Calculated properties

- SrBiCuOSe2 (space group P21/m), at 300 K: DFT-r2SCAN median velocity of phonons carrying heat along the best-conducting direction 1.3 km s⁻¹, median phonon scattering time for heat-carrying modes in the direction of best heat conduction 4.5 ps
- MgSb₂S₄ (space group C2/m, no. 12), at a temperature of 300 K: r²SCAN+rVV10 median velocity of phonons carrying heat along the best-conducting direction 2.0 km s⁻¹, median phonon scattering time for heat-carrying modes in the direction of best heat conduction 8.1 ps
- MnPS3 (space group R-3), at 300 K: r²SCAN+rVV10 median phonon group velocity (heat-carrying modes, minimum-κ direction) 1.9 km s⁻¹, median lifetime of heat-carrying phonons along the direction of lowest thermal conductivity 67 ps
- Ca₂NbWN₅ (space group Cmc2₁, no. 36), at a temperature of 600 K: DFT-r2SCAN median phonon group velocity (heat-carrying modes, minimum-κ direction) 1.8 km s⁻¹, median lifetime of heat-carrying phonons along the direction of lowest thermal conductivity 3.0 ps
- FeRh₂Se₄ (space group C2/m, no. 12), at a temperature of 300 K: DFT-r2SCAN median phonon group velocity (heat-carrying modes, minimum-κ direction) 1.2 km s⁻¹, median lifetime of heat-carrying phonons along the direction of lowest thermal conductivity 7.0 ps
- BaYAgTe₃ (space group Cmcm, no. 63), at a temperature of 300 K: r²SCAN+rVV10 median velocity of phonons carrying heat along the best-conducting direction 1.4 km s⁻¹, median phonon scattering time for heat-carrying modes in the direction of best heat conduction 12 ps
- BiCu₂O₂(PO₄) (space group Pnma, no. 62), at a temperature of 600 K: DFT-r2SCAN median phonon group velocity (heat-carrying modes, minimum-κ direction) 1.5 km s⁻¹, median lifetime of heat-carrying phonons along the direction of lowest thermal conductivity 4.8 ps
- Sr₂(CN₂)F₂ (space group P-3m1, no. 164), at a temperature of 300 K: DFT-r2SCAN median group velocity of heat-carrying phonons 2.7 km s⁻¹
- NiPdGaF₆ (space group C2/c, no. 15), at a temperature of 600 K: r²SCAN+U median velocity of phonons carrying heat along the best-conducting direction 1.5 km s⁻¹, median phonon scattering time for heat-carrying modes in the direction of best heat conduction 3.5 ps
- manganese thiochromite (space group C2/m, no. 12), at a temperature of 300 K: DFT-r2SCAN median phonon group velocity (heat-carrying modes, minimum-κ direction) 2.2 km s⁻¹, median lifetime of heat-carrying phonons along the direction of lowest thermal conductivity 12 ps
- InVO4 (space group Pnc2), at 600 K: DFT-r2SCAN median velocity of phonons carrying heat along the best-conducting direction 2.7 km s⁻¹, median phonon scattering time for heat-carrying modes in the direction of best heat conduction 2.9 ps
- chromium sulfide bromide (space group Pmmn, no. 59), at a temperature of 600 K: r²SCAN+rVV10 median phonon group velocity (heat-carrying modes, minimum-κ direction) 0.90 km s⁻¹, median lifetime of heat-carrying phonons along the direction of lowest thermal conductivity 7.8 ps